Calculated properties

compound & space group & case & method & result \\
\hline
CdZnO2 & Pmc21 & - & HSE06 & calculated least direct gap 1.65 eV \\
Al4Cu3NiY2 & P-4m2 & - & r²SCAN & plasma frequency 5.33 eV; rms Fermi velocity 6.00 ×10⁵ m/s; resistivity times mean free path 10.7 ×10⁻¹⁶ Ω m²; lowest plasma frequency 4.63 eV; highest plasma frequency 5.65 eV; resistivity times mean free path along best axis 9.29 ×10⁻¹⁶ Ω m² \\
LiN3 & C2/m & - & r²SCAN & electron mass (at 4° from c) 0.59 m_e; electron mass (at 4° from the normal to the bc plane) 2.9 m_e; electron mass (along b) 6.3 m_e \\
Sn3TiO8 & Immm & antimony-for-tin substitution, crystallographic site 2b, atomic coordinates (0, 0.5, 0.5) & r²SCAN with HSE06 band edges & transition level above valence band (+1/0) 3.02 eV; transition level below conduction band (+1/0) 0.74 eV \\